DFT results

Task: estimate the GGA-PBEsol result for Pd<sub>5</sub>GeSi<sub>4</sub> (P4/mmm).
Answer: lowest optical phonon at the zone centre (negative if imaginary) 23.29 cm⁻¹

Task: estimate the r2SCAN+rVV10 result for Y4SbTe3 (I4/mmm).
Answer: nearest neighbours (Y–Sb) 3.00 Å and nearest neighbours (Y–Te) 3.07 Å